Formula  Space group  Functional  Result
Ni<sub>2</sub>PdP  Cmcm, no. 63  r²SCAN, quasi-harmonic to first order  average linear CTE at 300 K (r2SCAN) 12.4 ×10⁻⁶ K⁻¹; r²SCAN mean coefficient of linear thermal expansion (CLTE) between 300 and 1000 K 13.3 ×10⁻⁶ K⁻¹; r2SCAN Grüneisen parameter γ at 300 K 2.26; r2SCAN thermal pressure coefficient at 300 K 7.21 MPa/K
Al<sub>2</sub>WN<sub>4</sub>  R-3, no. 148  r²SCAN, quasi-harmonic to first order  average linear CTE at 300 K (r2SCAN) 0.9 ×10⁻⁶ K⁻¹; r²SCAN mean coefficient of linear thermal expansion (CLTE) between 300 and 1000 K 2.3 ×10⁻⁶ K⁻¹; r2SCAN Grüneisen parameter γ at 300 K 0.24; r2SCAN thermal pressure coefficient at 300 K 0.49 MPa/K
Cs2Li2TiO4  P-1  r²SCAN, quasi-harmonic to first order  average linear CTE at 300 K (r2SCAN) 21.3 ×10⁻⁶ K⁻¹; r2SCAN Grüneisen parameter γ at 300 K 1.15; r2SCAN thermal pressure coefficient at 300 K 2.21 MPa/K